Fe2Co2Ge (R-3m) was studied in r2SCAN meta-GGA, where its bulk modulus B_0 equals 183 GPa.
Si3GeC4 (P-43m, #215) was studied in r2SCAN meta-GGA, where its bulk modulus B_0 equals 218 GPa.
Within r2SCAN meta-GGA, ScZrCo2Al (Imm2) is found to have a bulk modulus B_0 of 128 GPa.
Within r2SCAN meta-GGA, Na3AmF8 (I4/mmm, #139) is found to have a bulk modulus B_0 of 50 GPa.
Within r2SCAN meta-GGA, YAuIn3 (I4mm) is found to have a bulk modulus B_0 of 71 GPa.
Within SevenNet-l3i5 (machine-learned potential), Cu3FePdNi3 (P4mm, #99) is found to have a bulk modulus B_0 of 136 GPa.
Co3Si (Fm-3m, #225) was studied in r2SCAN meta-GGA, where its bulk modulus B_0 equals 225 GPa.
Within r2SCAN meta-GGA, nowackiite (Cu6Zn3As4S12) is found to have a bulk modulus B_0 of 69 GPa.